AlIr2Mn2 [I4/mmm, #139] | r2SCAN, by a search for non-collinear orders | net magnetic moment (non-collinear calculation): 0.00 μB per formula unit